Simulation summary

- tetragonal Rb2WBr2Cl4 [No. 139]: HSE06 calculated smallest direct band-gap energy Eg,dir 1.37 eV